Within SCAN+rVV10, CdMgTe₃Zn (P6₃mc) is found to have a unit cell volume of 383.3 Å³ and a number of atoms in the cell of 12. AlCa₂O₆Ta (P4/mmm) was studied in DFT (PBE), where its unit-cell volume (Z = 1) equals 119.1 Å³. Within DFT (LDA), AlMnW (I4mm) is found to have a cell volume V of 77.99 Å³, a number of atoms in the cell of 6 and a volume per atom of 13.00 Å³. Within DFT (r2SCAN), Ni2Pd5Cu (I4/mmm) is found to have a unit cell volume (Z = 2) of 220.3 Å³ and a volume per atom of 13.77 Å³. GdNi2B2C (I4/mmm) was studied in DFT (r2SCAN), where its unit cell volume equals 130.6 Å³ and its number of formula units Z equals 2. Within SevenNet-l3i5 (machine-learned potential), AlGa₂LuO₆ (R3) is found to have a unit-cell volume (hexagonal axes) of 318.4 Å³, a number of atoms in the cell of 30 and a volume per atom of 10.61 Å³. Within DFT (PBEsol), MnCoCuNi (Pmmm) is found to have a unit cell volume (Z = 1) of 43.72 Å³. tetragonal WO3 (P4/ncc) was studied in PET-OMAD-S (machine-learned potential), where its conventional cell volume equals 218.6 Å³ and its number of formula units Z equals 4.